Calculated properties

Compound; Symmetry; Case; Theory; Lattice thermal conductivity along c at 300 K by the Boltzmann equation in PBEsol [W/(m K)]
In4S3; No. 58; temperature: 300; DFT (PBEsol); 1.12